Simulation summary

compound & space group & theory & formation energy [eV/atom] \\
\hline
trigonal HfZrCN & #156 & DFT (r2SCAN) & -1.37 \\